Computed values

rhombohedral Na4Pm3S8Sm (R-3m, No. 166)
functional: r²SCAN
electron density of states mass: 1.2 m_e
effective density of conduction states at 300 K: 3.2e+19 per cm³
distance to the next conduction band: 0.01 eV
hole mass: 1.4 m_e
hole density of states mass: 4.6 m_e
effective density of valence states at 300 K: 2.5e+20 per cm³

trigonal AcMgO6Pu (P312, No. 149)
functional: r²SCAN
electron density of states mass: 6.6 m_e
effective density of conduction states at 300 K: 4.2e+20 per cm³
distance to the next conduction band of its spin: 0.01 eV
distance to the conduction bottom of the other spin: 0.17 eV
hole mass: 2.0 m_e
hole density of states mass: 2.2 m_e

rhombohedral K2O6SnTe (R3, No. 146)
functional: r²SCAN
electron density of states mass: 0.49 m_e
effective density of conduction states at 300 K: 8.7e+18 per cm³
distance to the next conduction band: 3.04 eV
hole mass: 17 m_e
hole density of states mass: 34 m_e
effective density of valence states at 300 K: 4.9e+21 per cm³

orthorhombic AuCsPaS3 (Cmcm, No. 63)
functional: r2SCAN+rVV10
electron density of states mass: 11 m_e
effective density of conduction states at 300 K: 8.6e+20 per cm³
distance to the next conduction band of its spin: 0.00 eV
hole density of states mass: 25 m_e
effective density of valence states at 300 K: 3.1e+21 per cm³
distance to the next valence band of its spin: 0.00 eV

cubic CaMnO2 (Fd-3m, No. 227)
functional: r2SCAN+U
electron density of states mass: 0.38 m_e
effective density of conduction states at 300 K: 5.8e+18 per cm³
distance to the next conduction band of its spin: 0.19 eV
hole mass: 2.3 m_e
hole density of states mass: 8.8 m_e
effective density of valence states at 300 K: 6.5e+20 per cm³

hexagonal Ga5HO8 (P6_3mc, No. 186)
functional: r²SCAN
electron density of states mass: 0.27 m_e
effective density of conduction states at 300 K: 3.6e+18 per cm³
distance to the next conduction band: 1.93 eV
hole mass: 4.5 m_e
hole density of states mass: 7.1 m_e
effective density of valence states at 300 K: 4.7e+20 per cm³

orthorhombic CCuNa5O5 (Pmm2, No. 25)
functional: r²SCAN
electron density of states mass: 0.76 m_e
effective density of conduction states at 300 K: 1.7e+19 per cm³
distance to the next conduction band: 1.62 eV
hole mass: 18 m_e
hole density of states mass: 18 m_e
effective density of valence states at 300 K: 1.9e+21 per cm³

aragonite CaCO3 (Pnma)
functional: r²SCAN
electron density of states mass: 1.1 m_e
effective density of conduction states at 300 K: 2.7e+19 per cm³
distance to the next conduction band: 0.55 eV
hole mass: 1.7 m_e
hole density of states mass: 4.5 m_e
effective density of valence states at 300 K: 2.4e+20 per cm³

cubic Cl6Cs2CuSc (Fm-3m, No. 225)
functional: r2SCAN+rVV10
electron density of states mass: 20 m_e
effective density of conduction states at 300 K: 2.3e+21 per cm³
distance to the next conduction band: 0.00 eV
hole mass: 2.6 m_e
hole density of states mass: 14 m_e
effective density of valence states at 300 K: 1.3e+21 per cm³

K3Na3MnCl8 (R-3m)
functional: r2SCAN+U+rVV10
electron density of states mass: 0.28 m_e
effective density of conduction states at 300 K: 3.8e+18 per cm³
distance to the next conduction band of its spin: 1.55 eV
distance to the conduction bottom of the other spin: 0.28 eV
hole mass: 7.5 m_e
hole density of states mass: 9.3 m_e

CaSbF5 (Cc)
functional: r²SCAN
electron density of states mass: 1.7 m_e
effective density of conduction states at 300 K: 5.8e+19 per cm³
distance to the next conduction band: 0.78 eV
hole mass: 5.9 m_e
hole density of states mass: 16 m_e
effective density of valence states at 300 K: 1.6e+21 per cm³

rhombohedral F6RuSr (R-3m, No. 166)
functional: r²SCAN
electron density of states mass: 14 m_e
effective density of conduction states at 300 K: 1.3e+21 per cm³
distance to the next conduction band of its spin: 0.00 eV
hole mass: 26 m_e
hole density of states mass: 15 m_e
effective density of valence states at 300 K: 1.5e+21 per cm³

sodalite-type Al6Cd4O12S
functional: r²SCAN
electron density of states mass: 0.40 m_e
effective density of conduction states at 300 K: 6.3e+18 per cm³
distance to the next conduction band: 2.87 eV
hole mass: 17 m_e
hole density of states mass: 29 m_e
effective density of valence states at 300 K: 3.9e+21 per cm³

monoclinic O22Sr2Ti13 (C2, No. 5)
functional: r2SCAN+U
electron density of states mass: 6.5 m_e
effective density of conduction states at 300 K: 4.1e+20 per cm³
distance to the next conduction band of its spin: 0.00 eV
hole mass: 11 m_e
hole density of states mass: 6.8 m_e
effective density of valence states at 300 K: 4.4e+20 per cm³

C11H8IN3O (P-1)
functional: r2SCAN+rVV10
electron density of states mass: 10 m_e
effective density of conduction states at 300 K: 8e+20 per cm³
distance to the next conduction band: 0.03 eV
hole mass: 2.8 m_e
hole density of states mass: 8.0 m_e
effective density of valence states at 300 K: 5.7e+20 per cm³

rhombohedral Bi2PbSe2Te2 (R-3m, No. 166)
functional: r2SCAN+rVV10
electron density of states mass: 0.15 m_e
effective density of conduction states at 300 K: 1.4e+18 per cm³
distance to the next conduction band: 0.77 eV
hole mass: 0.24 m_e
hole density of states mass: 0.22 m_e
effective density of valence states at 300 K: 2.6e+18 per cm³